Within r2SCAN+rVV10, ordered CdGeAs₁.₅P₀.₅ (space group C2) is found to have a volume of 24.2 Å³ per atom.